Calculated properties

At the DFT-r2SCAN level, Nb₅VRu₂ (No. 139) shows a free-carrier plasma frequency of 5.38 eV, a Fermi-surface rms average of vF of 5.86 ×10⁵ m/s, a ρ0 × λ of 10.7 ×10⁻¹⁶ Ω m², an ωp,min of 5.13 eV, a max. plasma freq. of 5.51 eV and a best-axis ρλ of 10.1 ×10⁻¹⁶ Ω m².
At the DFT-r2SCAN level, Y₄CuS₂ (No. 63) shows a real relative permittivity (n² − k²) at 633 nm of -0.19 and an imaginary permittivity ε″ at 633 nm of 7.8.
At the DFT-r2SCAN level, La₂In₃ (No. 127) shows an absorption cross section per particle volume (C_abs/V) for a small sphere immersed in water, 400 to 700 nm of 16 μm²/μm³ and an absorption cross section per particle volume (C_abs/V) for a small sphere immersed in water, 700 to 1350 nm of 4.7 μm²/μm³.
According to r2SCAN+rVV10, RhSeBr (No. 12) has a minimum Rh–Se interatomic distance of 2.42 angstrom and a minimum Rh–Br interatomic distance of 2.61 angstrom.
According to DFT-HSE06, Ba₅TeSe₄ (105) (No. 71) (top layer Ba₅TeSe₄, then Ba₅TeSe₄, from the bulk band edges) has an E_vac − E_CBM of 2.2 eV.
According to r2SCAN+rVV10, BaSrAuBi (No. 216) has an elastic stiffness C11 of 74.8 GPa, an elastic stiffness C12 of 19.1 GPa and an elastic stiffness C44 of 13.8 GPa.
At the r2SCAN+rVV10 level, NiPdS₄ (No. 15) (remark: may be too low, without LO-TO splitting) shows a frequency of the highest phonon mode of 487 cm-1.
At the r2SCAN+rVV10 level, Cs₂CmBr₆ (No. 164) shows a formation energy per atom including spin-orbit coupling of -1.812 eV per atom and a N(EF) including spin-orbit coupling of 0.61 per eV per atom.